First-principles data

- C15 ZrFe2, neutral Zr-site vacancy, Zr-rich growth conditions: DFT-r2SCAN defect formation energy (no ionic relaxation) 3.87 eV, change in net magnetic moment -0.9 Bohr magnetons
- ZrCrSi2 (Pbam), neutral Cr-site vacancy, Wyckoff 8i, x = 0.08, y = 0.75, z = 0.25, chromium-rich growth: DFT-r2SCAN defect formation energy (no ionic relaxation) 1.90 eV, change in net magnetic moment 1.6 Bohr magnetons
- Ga8As7P (F-43m), neutral P-site vacancy, P-rich growth conditions: DFT-r2SCAN defect formation energy (no ionic relaxation) 4.21 eV, change in net magnetic moment 0.9 Bohr magnetons
- bilayer ruthenate Ca3Ru2O7, neutral Ca-site vacancy, Wyckoff position 8b (0.19, 0.24, 0.12), in the Ca-rich limit: DFT-r2SCAN defect formation energy (no ionic relaxation) 6.93 eV, change in net magnetic moment 2 Bohr magnetons
- LaAsTe (Pnma), neutral As-site vacancy, As-rich growth conditions: r2SCAN+rVV10 defect formation energy (no ionic relaxation) 1.87 eV, change in net magnetic moment 0.9 Bohr magnetons
- defect chalcopyrite zinc selenogallate, neutral Se-site vacancy, Se-rich growth conditions: DFT-r2SCAN defect formation energy (no ionic relaxation) 3.66 eV, change in net magnetic moment 0.0 Bohr magnetons
- CaPdF4 (I4/mcm), neutral Pd-site vacancy, Pd-rich growth conditions: DFT-r2SCAN defect formation energy (no ionic relaxation) 4.06 eV, change in net magnetic moment 2 Bohr magnetons
- CaCu4Al8 (I4/mmm), neutral Ca-site vacancy, Ca-rich growth conditions: DFT-r2SCAN defect formation energy (no ionic relaxation) 2.36 eV, change in net magnetic moment 0.0 Bohr magnetons
- baddeleyite-type tantalum oxide nitride, neutral N-site vacancy, N-rich growth conditions: DFT-r2SCAN defect formation energy (no ionic relaxation) 3.55 eV
- Ti3NbN4 (Pm-3m), neutral N-site vacancy, 3d position, fractional coordinates 0.5, 0, 0, N-rich chemical potential: DFT-r2SCAN defect formation energy (no ionic relaxation) 2.64 eV, change in net magnetic moment 0.0 Bohr magnetons
- tricopper silicide (Pm-3m), neutral Cu-site vacancy, Cu-rich growth conditions: DFT-r2SCAN defect formation energy (no ionic relaxation) 0.84 eV, change in net magnetic moment 0.0 Bohr magnetons
- Y3Rh3Ga8 (Immm), neutral Ga-site vacancy, Wyckoff position 8l (0, 0.37, 0.33), in the Ga-rich limit: DFT-r2SCAN defect formation energy (no ionic relaxation) 1.80 eV, change in net magnetic moment 0.0 Bohr magnetons
- CaCu3Ir4O12 (Im-3), neutral Ca vacancy, Ca-rich: DFT-r2SCAN defect formation energy (no ionic relaxation) 7.10 eV, change in net magnetic moment 2.2 Bohr magnetons
- La2ZnPtO6 (P2_1/c), neutral Zn-site vacancy, Zn-rich growth conditions: DFT-r2SCAN defect formation energy (no ionic relaxation) 5.37 eV, change in net magnetic moment 0.0 Bohr magnetons
- SrCaSn2O6 (Pmn2_1), neutral Sr-site vacancy, Sr-rich growth conditions: DFT-r2SCAN defect formation energy (no ionic relaxation) 11.03 eV, change in net magnetic moment 2 Bohr magnetons
- CaAg (Cmcm), neutral Ag-site vacancy, Ag-rich growth conditions: DFT-r2SCAN defect formation energy (no ionic relaxation) 0.82 eV, change in net magnetic moment 0.0 Bohr magnetons
- Hf4TiN4 (I4/m), neutral Hf-site vacancy, Hf-rich growth conditions: DFT-r2SCAN defect formation energy (no ionic relaxation) 3.57 eV
- LaCuSb2 (P4/nmm), neutral La-site vacancy, La-rich growth conditions: r2SCAN+rVV10 defect formation energy (no ionic relaxation) 5.12 eV, change in net magnetic moment 0.0 Bohr magnetons
- Zn2AlO2N (Cmc2_1), neutral Al-site vacancy, Al-rich growth conditions: DFT-r2SCAN defect formation energy (no ionic relaxation) 11.12 eV
- Sc3Si (P4_2/n), neutral Si-site vacancy, Si-rich growth conditions: DFT-r2SCAN defect formation energy (no ionic relaxation) 3.25 eV
- Sr2CaBN3 (P4/mmm), neutral N-site vacancy, 1a site (0, 0, 0), N-rich conditions: DFT-r2SCAN defect formation energy (no ionic relaxation) 3.42 eV
- Cu6SnWS8 (F-43m), neutral S-site vacancy, 16e site (0.38, 0.38, 0.38), under S-rich conditions: DFT-r2SCAN defect formation energy (no ionic relaxation) 3.15 eV, change in net magnetic moment 0.0 Bohr magnetons
- CdZn3Te4 (P-43m), neutral Cd vacancy, Cd-rich: r2SCAN+rVV10 defect formation energy (no ionic relaxation) 3.02 eV, change in net magnetic moment 0.0 Bohr magnetons